First-principles data

Calculations on Si4Ge3C in P-43m with r²SCAN yield a unit cell volume (8 atoms) of 144.1 Å³ and a volume per atom of 18.01 Å³. Calculations on ScHf3Fe4 in R-3m with r²SCAN yield a unit cell volume (hexagonal axes) of 361.9 Å³ and a number of formula units Z of 3. Calculations on Li3Pb2NpS6 in C2/m with r²SCAN yield a unit cell volume of 538.3 Å³ and a number of atoms in the cell of 24. Calculations on HgCdOSe in Pca21 with r²SCAN yield a unit cell volume of 343.5 Å³ and a number of formula units Z of 4. With r²SCAN, we obtain for Cu in Fm-3m a unit cell volume of 45.98 Å³ and a number of atoms in the cell of 4. Calculations on CsKO in R-3m with rev-vdW-DF2 yield a unit cell volume (hexagonal axes) of 504.4 Å³ and a number of formula units Z of 6. Calculations on chalcopyrite CuTlTe2 with PET-OMAD-S (machine-learned potential) yield a unit cell volume of 492.3 Å³ and a number of atoms in the cell of 16. Calculations on HfP2 in P6/mmm with HISS yield a unit cell volume of 47.30 Å³ and a number of formula units Z of 1. With r2SCAN+rVV10, we obtain for GdAg8Hg15BeB7Se32 in P-4 a unit cell volume (Z = 1) of 1527 Å³. Calculations on K2ZnSe2 in Immm with r²SCAN yield a unit cell volume of 282.8 Å³ and a number of formula units Z of 2. With r²SCAN, we obtain for Ho6WN6F6 in R-3 a unit cell volume (hexagonal axes, Z = 3) of 821.4 Å³. With HSEsol, we obtain for CaZrNb2B8 in Immm a unit cell volume of 233.4 Å³ and a number of atoms in the cell of 24. Calculations on ScGe2 in Cmcm with PET-OMat-S (machine-learned potential) yield a unit cell volume (Z = 4) of 223.7 Å³. Calculations on ScNiCuSn in F-43m with GGA-PBEsol yield a unit cell volume (16 atoms) of 243.7 Å³. With r2SCAN+rVV10, we obtain for 1H-CaAlSi in P-6m2 a unit cell volume of 66.42 Å³ and a number of atoms in the cell of 3. With r²SCAN, we obtain for Ag2Cu3O6 in P-1 a unit cell volume (11 atoms) of 136.7 Å³. With revTPSS, we obtain for rock-salt SnSb in Fm-3m a unit cell volume of 226.3 Å³, a number of formula units Z of 4 and a volume per atom of 28.29 Å³. Calculations on Pb3ZrHf2O9 in Amm2 with GGA-PBE yield a unit cell volume (Z = 2) of 440.0 Å³. Calculations on V3Mo2 in Fmmm with PET-OMAD-S (machine-learned potential) yield a unit cell volume (Z = 4) of 276.0 Å³. Calculations on Cs2HfClBr5 in I4mm with HSE yield a unit cell volume (18 atoms) of 675.4 Å³. With GGA-PBE, we obtain for Nb2V3Mo3 in Pmm2 a unit cell volume (8 atoms) of 123.8 Å³ and a volume per atom of 15.47 Å³. With GGA-PBEsol, we obtain for SiO2 in Cc a unit cell volume of 372.0 Å³ and a number of atoms in the cell of 24. Calculations on Sn2HfTiO6 in Amm2 with PET-MAD-S 1.6 (machine-learned potential) yield a unit cell volume of 272.5 Å³, a number of formula units Z of 2 and a volume per atom of 13.62 Å³. Calculations on Al4PNSb2 in P-4m2 with PET-OMat-S (machine-learned potential) yield a unit cell volume of 170.9 Å³, a number of atoms in the cell of 8 and a volume per atom of 21.37 Å³. With GGA-PBEsol, we obtain for Sc2Sn in P63/mmc a unit cell volume (Z = 2) of 131.0 Å³. With GGA-PBEsol, we obtain for Sn4SO7 in R3 a unit cell volume (hexagonal axes) of 433.1 Å³ and a number of atoms in the cell of 36. With AM05, we obtain for Pb4SeS3 in Cmmm a unit cell volume (16 atoms) of 424.2 Å³ and a volume per atom of 26.51 Å³. Calculations on YRh3H in Pm-3m with r²SCAN yield a unit cell volume (Z = 1) of 66.60 Å³ and a volume per atom of 13.32 Å³. With r2SCAN+rVV10, we obtain for Li3Pb2Lu3Te8 in R-3m a unit cell volume (hexagonal axes) of 1430 Å³, a number of formula units Z of 3 and a volume per atom of 29.80 Å³. Calculations on AsI3 in R-3 with r2SCAN0 yield a unit cell volume (hexagonal axes, 24 atoms) of 1059 Å³. Calculations on AsSBr in P21/m with HSE06+D3 yield a unit cell volume of 157.0 Å³ and a number of formula units Z of 2. With r2SCAN+U, we obtain for Fe3GaO6 in P21/c a unit cell volume of 801.6 Å³ and a number of atoms in the cell of 80.